Computed values

* HgTeO3 (P-1), n-type carriers: HSE06 + spin-orbit coupling highest power factor over relaxation time (300 K) 9.7 ×10¹⁰ W/(m K² s), highest power factor over relaxation time (600 K) 21 ×10¹⁰ W/(m K² s), highest power factor over relaxation time (900 K) 27 ×10¹⁰ W/(m K² s)
* PrCo2P2 (I4/mmm), (103) surface, ending in Co over P: DFT-r2SCAN work function 3.79 eV
* Cd2Zn3Te5 (I-4m2): DFT-r2SCAN lowest optical phonon at the zone centre (negative if imaginary) 32.40 cm⁻¹, mean electronic relative permittivity 7.770, long-wavelength refractive index (mean over directions) 2.787
* AuSnAs (C2), (100) surface plane, top layer As, then Sn: r2SCAN+rVV10 work function 4.95 eV